Calculated properties

At the PBEsol level, CaEu5Zn4Ga2 (I4/mmm) shows an electronic DOS in a window of about ±0.4 eV centered on the Fermi energy of 2.413 states/eV per atom, a spin polarization near E_F of 75.16 %, a modulus of rigidity (Hill average) of 26.50 GPa, a Young's modulus (Voigt–Reuss–Hill average) of 65.51 GPa, a highest zone-center phonon frequency of the computed cell of 167.6 1/cm and a largest on-site spin moment of 6.819 μ_B.